Simulation summary

Q: What does r2SCAN meta-GGA give for the (201) surface plane of Li2MgBr4 [Cmmm] (outermost layer Li2MgBr4, subsurface Li2MgBr4, from the bulk band edges)?
A: The CBM depth below vacuum is 1.74 eV.

Task: estimate the HSE06 hybrid DFT result for the (001) surface of Y3SbO7 [Cmcm] (ending in Y2O3 over 2 O, from the bulk band edges).
Answer: CBM depth below vacuum 0.60 eV

Task: estimate the HSE06 hybrid DFT result for the (211) surface plane of pyrochlore Y2Mn2O7 (outermost layer half a plane of YMn, subsurface 2 O, from the bulk band edges).
Answer: CBM depth below vacuum 4.17 eV

Q: What does BLYP give for the (110) surface of Si2C [I41/amd] (4.6 Å film)?
A: The CBM depth below vacuum is 4.87 eV.